Calculated properties

DFT-r2SCAN gives C40 HfSn₂ a unscreened plasma energy of free electrons of 4.69 eV, a least unscreened plasma energy over polarisations of 4.40 eV, a lowest plasmon of 14.94 eV, a plasmonic quality −ε1/ε2 at 633 nm of 0.01, a sunlight absorbed by an opaque piece of 41 % and a daylight through a 10 nm film of 18 %.
DFT-r2SCAN predicts that Sr₂AuZn₇ (#115) has a unscreened plasma energy of free electrons of 5.41 eV, a least unscreened plasma energy over polarisations of 4.58 eV, a lowest plasmon of 10.40 eV, a plasmonic quality −ε1/ε2 at 633 nm of 1.2, a sunlight absorbed by an opaque piece of 25 % and a daylight through a 10 nm film of 31 %.
DFT-r2SCAN gives W3NiRh4 (I4/mmm) a unscreened plasma energy of free electrons of 4.25 eV, a least unscreened plasma energy over polarisations of 2.96 eV, a lowest plasmon of 10.19 eV, a sunlight absorbed by an opaque piece of 35 %, a daylight through a 10 nm film of 10 % and a width of hyperbolic range of 0.00 eV.
DFT-r2SCAN predicts that Mg2ZnAl9 (P4/mmm) has a unscreened plasma energy of free electrons of 9.50 eV, a least unscreened plasma energy over polarisations of 9.01 eV, a lowest plasmon of 15.04 eV, a plasmonic quality −ε1/ε2 at 633 nm of 1.2, a sunlight absorbed by an opaque piece of 12 % and a daylight through a 10 nm film of 8 %.
DFT-r2SCAN predicts that YSc₂MgN (#123) has a unscreened plasma energy of free electrons of 2.00 eV, a least unscreened plasma energy over polarisations of 1.83 eV, a lowest plasmon of 12.05 eV, a sunlight absorbed by an opaque piece of 54 %, a daylight through a 10 nm film of 31 % and a width of hyperbolic range of 0.00 eV.
DFT-r2SCAN gives ZrPd₄Sb (#65) a unscreened plasma energy of free electrons of 4.43 eV, a least unscreened plasma energy over polarisations of 3.93 eV, a lowest plasmon of 12.17 eV, a sunlight absorbed by an opaque piece of 49 %, a daylight through a 10 nm film of 22 % and a width of hyperbolic range of 0.00 eV.
DFT-r2SCAN predicts that Pd₄Cu₃Zn₂ (#164) has a unscreened plasma energy of free electrons of 6.38 eV, a least unscreened plasma energy over polarisations of 6.03 eV, a plasmonic quality −ε1/ε2 at 633 nm of 0.74, a sunlight absorbed by an opaque piece of 32 %, a daylight through a 10 nm film of 31 % and a width of hyperbolic range of 0.00 eV.
DFT-r2SCAN predicts that Y2FeCuC (P4/mmm) has a unscreened plasma energy of free electrons of 2.77 eV, a lowest plasmon of 13.90 eV, a sunlight absorbed by an opaque piece of 50 %, a daylight through a 10 nm film of 29 %, a width of hyperbolic range of 0.00 eV and a mean interband ε2 from 800 to 2500 nm of 23.
DFT-r2SCAN gives BaCu9Si4 (I4/mcm) a unscreened plasma energy of free electrons of 3.15 eV, a least unscreened plasma energy over polarisations of 2.35 eV, a lowest plasmon of 15.87 eV, a sunlight absorbed by an opaque piece of 42 %, a daylight through a 10 nm film of 18 % and a width of hyperbolic range of 0.00 eV.
DFT-r2SCAN predicts that SmCuIn (#189) has a unscreened plasma energy of free electrons of 3.43 eV, a least unscreened plasma energy over polarisations of 2.51 eV, a lowest plasmon of 12.91 eV, a sunlight absorbed by an opaque piece of 44 %, a daylight through a 10 nm film of 23 % and a width of hyperbolic range of 0.00 eV.
DFT-r2SCAN gives NaCl-type terbium monoselenide a unscreened plasma energy of free electrons of 6.63 eV, a lowest plasmon of 2.77 eV, a width of clear window above plasmon of 0.00 eV, a plasmonic quality −ε1/ε2 at 633 nm of 3.1, a sunlight absorbed by an opaque piece of 27 % and a daylight through a 10 nm film of 79 %.
DFT-r2SCAN predicts that Ca₃RhSn (#69) has a unscreened plasma energy of free electrons of 2.79 eV, a least unscreened plasma energy over polarisations of 2.19 eV, a lowest plasmon of 11.16 eV, a plasmonic quality −ε1/ε2 at 633 nm of 0.23, a sunlight absorbed by an opaque piece of 47 % and a daylight through a 10 nm film of 30 %.
DFT-r2SCAN gives SrPd3P2 (C2/m) a unscreened plasma energy of free electrons of 3.23 eV, a least unscreened plasma energy over polarisations of 2.82 eV, a lowest plasmon of 15.24 eV, a plasmonic quality −ε1/ε2 at 633 nm of 0.52, a sunlight absorbed by an opaque piece of 43 % and a daylight through a 10 nm film of 46 %.
DFT-r2SCAN gives La₂Ni₄InSi₃ (#115) a unscreened plasma energy of free electrons of 4.09 eV, a least unscreened plasma energy over polarisations of 3.16 eV, a lowest plasmon of 14.38 eV, a plasmonic quality −ε1/ε2 at 633 nm of 0.09, a sunlight absorbed by an opaque piece of 43 % and a daylight through a 10 nm film of 33 %.
r2SCAN+rVV10 gives Tl₃Au₂Br₇ (#139) a unscreened plasma energy of free electrons of 2.89 eV, a least unscreened plasma energy over polarisations of 0.17 eV, a lowest plasmon of 1.60 eV, a width of clear window above plasmon of 0.58 eV, a sunlight absorbed by an opaque piece of 62 % and a daylight through a 10 nm film of 86 %.
DFT-r2SCAN predicts that La₂Ir₄Ga₃Sn (#115) has a unscreened plasma energy of free electrons of 3.77 eV, a least unscreened plasma energy over polarisations of 2.87 eV, a lowest plasmon of 13.40 eV, a plasmonic quality −ε1/ε2 at 633 nm of 0.04, a sunlight absorbed by an opaque piece of 43 % and a daylight through a 10 nm film of 23 %.
DFT-r2SCAN predicts that Y₄Ir₃Ge (#25) has a unscreened plasma energy of free electrons of 2.55 eV, a least unscreened plasma energy over polarisations of 1.50 eV, a lowest plasmon of 13.91 eV, a plasmonic quality −ε1/ε2 at 633 nm of 0.08, a sunlight absorbed by an opaque piece of 41 % and a daylight through a 10 nm film of 21 %.
r2SCAN+U gives A-site-ordered BaLaMn₂O₆ a unscreened plasma energy of free electrons of 3.52 eV, a lowest plasmon of 10.90 eV, a sunlight absorbed by an opaque piece of 69 %, a daylight through a 10 nm film of 79 %, a width of hyperbolic range of 0.00 eV and a mean interband ε2 from 800 to 2500 nm of 2.9.
r2SCAN+rVV10 predicts that BaAu2InSe4 (I222) has a unscreened plasma energy of free electrons of 2.18 eV, a least unscreened plasma energy over polarisations of 1.90 eV, a lowest plasmon of 13.42 eV, a sunlight absorbed by an opaque piece of 72 %, a daylight through a 10 nm film of 59 % and a width of hyperbolic range of 0.00 eV.
DFT-r2SCAN predicts that cubic Laves phase NpNi₂ has a unscreened plasma energy of free electrons of 2.12 eV, a lowest plasmon of 14.23 eV, a plasmonic quality −ε1/ε2 at 633 nm of 0.01, a sunlight absorbed by an opaque piece of 38 %, a daylight through a 10 nm film of 17 % and a mean interband ε2 from 800 to 2500 nm of 59.
DFT-r2SCAN gives BaSr₅Au₄ (#12) a unscreened plasma energy of free electrons of 2.58 eV, a least unscreened plasma energy over polarisations of 2.17 eV, a lowest plasmon of 9.30 eV, a plasmonic quality −ε1/ε2 at 633 nm of 1.2, a sunlight absorbed by an opaque piece of 37 % and a daylight through a 10 nm film of 60 %.
DFT-r2SCAN predicts that DyBe₁₃ (#226) has a unscreened plasma energy of free electrons of 4.23 eV, a lowest plasmon of 17.68 eV, a sunlight absorbed by an opaque piece of 46 %, a daylight through a 10 nm film of 28 % and a mean interband ε2 from 800 to 2500 nm of 19.
DFT-r2SCAN predicts that Nb₄Rh (#69) has a unscreened plasma energy of free electrons of 5.86 eV, a least unscreened plasma energy over polarisations of 4.74 eV, a lowest plasmon of 10.71 eV, a plasmonic quality −ε1/ε2 at 633 nm of 0.49, a sunlight absorbed by an opaque piece of 30 % and a daylight through a 10 nm film of 21 %.
DFT-r2SCAN gives YPd₅In₂ (#139) a unscreened plasma energy of free electrons of 4.08 eV, a least unscreened plasma energy over polarisations of 3.64 eV, a lowest plasmon of 10.71 eV, a sunlight absorbed by an opaque piece of 44 %, a daylight through a 10 nm film of 25 % and a width of hyperbolic range of 0.00 eV.